DFT results

[DFT (r2SCAN)] Ca5Pd3 (space group I4/mcm, No. 140): mean Bader effective charge QB of Ca = 1.25 e, mean Bader effective charge QB of Pd = -2.07 e
[r²SCAN+rVV10] C13H14Co (space group Pc): mean Bader effective charge QB of Co = 0.76 e, mean Bader effective charge QB of C = -0.11 e, mean Bader effective charge QB of H = 0.04 e
[DFT (r2SCAN)] V2WFe (space group Pmma, No. 51): mean Bader effective charge QB of V = 0.77 e, mean Bader effective charge QB of W = -0.82 e, mean Bader effective charge QB of Fe = -0.71 e
[DFT (r2SCAN)] La2Cu3GaSn4 (space group P-4m2, No. 115): mean Bader effective charge QB of La = 1.50 e, mean Bader effective charge QB of Cu = -0.42 e, mean Bader effective charge QB of Ga = -0.19 e, mean Bader effective charge QB of Sn = -0.39 e
[r²SCAN+U+rVV10] CsHg2MnCl8 (space group P-1, No. 2): mean Bader effective charge QB of Cs = 0.89 e, mean Bader effective charge QB of Hg = 0.90 e, mean Bader effective charge QB of Mn = 1.60 e, mean Bader effective charge QB of Cl = -0.53 e
[DFT (r2SCAN)] Sr6ZnIn3 (space group P21/m, No. 11): mean Bader effective charge QB of Sr = 1.18 e, mean Bader effective charge QB of Zn = -1.90 e, mean Bader effective charge QB of In = -1.72 e
[DFT (r2SCAN)] MnPd4Au4 (space group I4/mmm, No. 139): mean Bader effective charge QB of Mn = 1.09 e, mean Bader effective charge QB of Pd = -0.04 e, mean Bader effective charge QB of Au = -0.23 e
[r²SCAN+rVV10] BiF3 (space group Imm2, No. 44): mean Bader effective charge QB of Bi = 2.28 e, mean Bader effective charge QB of F = -0.76 e
[r²SCAN+U] MnB2O4 (space group P21/c, No. 14): mean Bader effective charge QB of Mn = 1.58 e, mean Bader effective charge QB of B = 2.44 e, mean Bader effective charge QB of O = -1.61 e
[DFT (r2SCAN)] YMgIr (space group P-62m, No. 189): mean Bader effective charge QB of Y = 1.64 e, mean Bader effective charge QB of Mg = 1.47 e, mean Bader effective charge QB of Ir = -3.11 e
[DFT (r2SCAN)] ZrMn4As2 (space group P42/mnm, No. 136): mean Bader effective charge QB of Zr = 1.50 e, mean Bader effective charge QB of Mn = 0.30 e, mean Bader effective charge QB of As = -1.36 e
[DFT (r2SCAN)] CaNi5Zn7 (space group Imm2, No. 44): mean Bader effective charge QB of Ca = 1.36 e, mean Bader effective charge QB of Ni = -0.38 e, mean Bader effective charge QB of Zn = 0.07 e